At the r2SCAN+rVV10 level, trigonal Se shows a cell volume V of 80.61 Å³ and a number of atoms in the cell of 3.
According to DFT (PBEsol), CuSiC (F-43m) has a cell volume V of 140.1 Å³ and a number of formula units Z of 4.